| Crystal | Symmetry | Case | Theory | Remark | Result |
|---|---|---|---|---|---|
| Al3Ni2Cu | P4/mmm, No. 123 | - | r2SCAN | - | E_f -0.6 eV per atom |
| Au4Pb4BiSb3 | P-43m | - | HSE06 | - | cell volume per atom 28 A^3/atom |
| Ca2MnNbO6 | P21/c | - | r2SCAN | - | minimum manganese–oxygen bond distance d_min 1.89 Å; minimum niobium–oxygen bond distance d_min 1.97 Å; minimum calcium–oxygen bond distance d_min 2.34 Å |
| MoBiCsO5 | P2/c, No. 13 | - | r2SCAN | - | rigidity modulus 9 GPa; Young modulus 22 GPa |
| AlCr4N3 | P63/mmc, No. 194 | - | r2SCAN | - | E_f -0.6 eV per atom |
| CoZr6As2(0001) surface | P-62m, No. 189 | Zr3Co-terminated, with Zr3As2 beneath | r2SCAN | - | work function φ 3.6 eV |
| MoYC2 | Pnma, No. 62 | - | r2SCAN | - | surface energy of the most stable facet and termination 1.24 J/m²; Φ (lowest-energy face, lowest-energy termination) 3.10 eV |
| Mg4Ag3RbSb4 | I4mm, No. 107 | - | PET-OMAD-S (machine-learned potential) | doubtful: the cell and its end members may not have kept one structure | formation energy referenced to the P4/nmm phases of RbMgSb and AgMgSb 90.33 meV atom⁻¹ |
| Pt3RhPr2 | R-3m, No. 166 | - | r2SCAN | 4f levels left out | calculated energy band gap 0.0 eV |
| ZnMg3Se4 | P-43m, No. 215 | F_Se defect, in the growth limit that most favours this defect | r2SCAN+rVV10 with HSE06 band edges | further charges may be stable | formation energy in the +1 charge state with the Fermi level at the valence band maximum -0.37 eV; formation energy in the 0 charge state with the Fermi level at the valence band maximum 2.37 eV; formation energy in the -1 charge state with the Fermi level at the valence band maximum 4.97 eV |
| PrAl2Si2 | P-3m1 | (0001) surface | r2SCAN+rVV10 | - | surface energy per unit area 1.0 J/m² |
| V2AuN | R-3m | - | r2SCAN | - | intraband plasma frequency 3.57 eV; rms Fermi velocity ⟨v_F²⟩^(1/2) 3.82 ×10⁵ m/s; ρ·λ 15.2 ×10⁻¹⁶ Ω m²; lowest free-carrier plasma energy 2.79 eV; Drude plasma energy (maximum over directions) 3.91 eV; ρλ product along the best axis 12.1 ×10⁻¹⁶ Ω m² |
| Cd2TeS | P-4m2 | - | HSE06 | - | calculated energy band gap 1.3 eV |
| NiNb2Se2S4 | C2/m, No. 12 | temperature: 600 K | r2SCAN+rVV10 | - | lattice thermal conductivity along the a axis 1.2 W/mK; κ_L,b 14 W/mK; κ_L,c 6.1 W/mK |
| In8CoCe2 | P4/mmm, No. 123 | - | r2SCAN | - | reflectance at a wavelength of 450 nm 58 %; reflectance at a wavelength of 550 nm 61 %; reflectance at a wavelength of 633 nm 63 %; reflectance at a wavelength of 650 nm 63 % |
| bixbyite indium oxide | - | Ga_In–F_i pair | HSE06 | Ga_In–F_i(+2) can rearrange into a lower defect; Ga_In–F_i can rearrange into a lower defect; F_i(+1) can rearrange into a lower defect; F_i can rearrange into a lower defect | E_b (positive if bound) for Ga_In^+ + F_i^+ ⇌ (Ga_In-F_i)^2+ 0.38 eV |
| AgCuIn2Sn2S8 | Imm2 | electrons | r2SCAN + SOC | The undoped crystal's own electrons and holes change the coefficient by 10 μV/K or more up to 10¹⁸ per cm³ at 900 K, and the second set's often at heavier doping and lower temperature too. Those values hang on the gap, and on giving electrons and holes the same relaxation time. r2SCAN usually makes a gap too narrow. HSE06 gives these bands a gap of 1.38 eV | maximum PF/τ at 300 K with a Seebeck coefficient of at least 100 μV/K in magnitude 1.6 ×10¹⁰ W/(m K² s) |
| RbNa2AsS4 | I-42m | - | r2SCAN+rVV10 | - | centre of gravity of the occupied S 3p states with respect to the top of the valence band -1.42 eV |
| InLaF6 | Fm-3m, No. 225 | - | WC | - | lowest zone-center optical phonon frequency (negative if imaginary) 25.50 cm^-1 |
| BiPtHo | F-43m, No. 216 | holes | HSE06 | - | thermoelectric power at 300 K and a carrier density of 1e+18 cm⁻³ 66 uV/K; thermoelectric power at 300 K and a carrier density of 1e+19 cm⁻³ 163 uV/K; thermoelectric power at 300 K and a carrier density of 1e+20 cm⁻³ 79 uV/K; thermoelectric power at 300 K and a carrier density of 1e+21 cm⁻³ 22 uV/K |
| PtSiS3 | C2/m | (20-1) surface | r2SCAN+rVV10 | - | surface energy per unit area 0.2 J/m² |
| Ga5Bi3O12 | Ia-3d, No. 230 | O_i defect, in the growth limit that most favours this defect | r2SCAN with HSE06 band edges | further charges may be stable | formation energy in the 0 charge state with the Fermi level at the valence band maximum 3.02 eV; formation energy in the -2 charge state with the Fermi level at the valence band maximum 5.97 eV |
| Ca3Pt8As | R3m | - | r2SCAN | - | mean interband ε″ (800–2500 nm) 45 |
| AgPd3B | Amm2, No. 38 | - | r2SCAN | - | reflectance at a wavelength of 450 nm 48 %; reflectance at a wavelength of 550 nm 53 %; reflectance at a wavelength of 633 nm 57 %; reflectance at a wavelength of 650 nm 58 % |